Simulation summary

Formula; Space group; Theory; Remark; Result
Co3Ni; No. 221; N12; -; "unit cell volume 41.74 Å³; number of atoms in the cell 4; volume per atom 10.44 Å³"
Na2SO4-V; -; PET-MAD-S 1.6 (machine-learned potential); -; unit-cell volume (56 atoms) 695.3 Å³
ZrMnGa; Amm2; r²SCAN; -; "cell volume V 406.6 Å³; number of atoms in the cell 24"
Pb2Zn3P2O2; No. 139; PBE+D3(BJ); -; "cell volume V 296.0 Å³; number of atoms in the cell 18"
Mn5Nb(PO4)6; No. 1; r2SCAN+U; -; unit cell volume (36 atoms) 451.8 Å³
FeNiSe; No. 164; r2SCAN+rVV10; doubtful; "cell volume V 94.48 Å³; number of formula units Z 2; volume per atom 15.75 Å³"
CoAl4; Ccce; GGA-PBEsol; -; "volume of the unit cell 323.3 Å³; number of formula units Z 4; volume per atom 16.16 Å³"
Mg2PtSi; No. 194; r²SCAN; -; conventional cell volume (8 atoms) 134.8 Å³
BaPbWO5; C2/m; r²SCAN; -; "conventional cell volume (32 atoms) 561.9 Å³; volume per atom 17.56 Å³"
Ca2SiO4; P21/m; HSE06; -; volume of the unit cell (Z = 2) 184.7 Å³
PbFCl-type SrFBr; -; revM06; -; "volume of the unit cell 132.6 Å³; number of atoms in the cell 6"
ordered In0.125Ga0.875Se0.875S0.125; No. 156; SevenNet-0+D3(BJ) (machine-learned potential); -; unit-cell volume (16 atoms) 400.2 Å³
Ag2ZnO2; No. 92; r²SCAN; -; "unit-cell volume (Z = 4) 282.8 Å³; volume per atom 14.14 Å³"
GaMoO4; I41md; r2SCAN+U; -; volume of the conventional unit cell (Z = 4) 254.6 Å³
Ti2MoRh; Fm-3m; r²SCAN; -; volume of the unit cell (Z = 4) 240.6 Å³
ZrNi2Ag3; P6/mmm; GGA-PBEsol; -; "unit cell volume (Z = 1) 97.11 Å³; volume per atom 16.18 Å³"
IrRu3; No. 12; vdW-DF-C09; -; "volume of the unit cell 109.4 Å³; number of atoms in the cell 8"
Cu4NH; No. 215; GGA-PBEsol; -; "unit cell volume 63.63 Å³; number of atoms in the cell 6; volume per atom 10.61 Å³"
Ga4Al2As3Sb3; P3m1; MACE-MPA-0 (machine-learned potential); -; "unit cell volume (12 atoms) 319.9 Å³; volume per atom 26.65 Å³"
Si2ON2; No. 36; rev-vdW-DF2; -; cell volume V (Z = 4) 239.6 Å³
Sr2ZnPAs; No. 11; PET-MAD-S 1.6 (machine-learned potential); -; unit cell volume (10 atoms) 278.3 Å³
SbAlPAs; No. 156; PET-OMAD-S (machine-learned potential); -; "volume of the unit cell 106.0 Å³; number of atoms in the cell 4"
HfAl2Ga; No. 22; LDA; -; "unit cell volume 261.0 Å³; number of atoms in the cell 16"
Al4P3As; No. 160; SevenNet-0 (machine-learned potential); -; "unit cell volume (hexagonal axes) 514.5 Å³; number of formula units Z 3"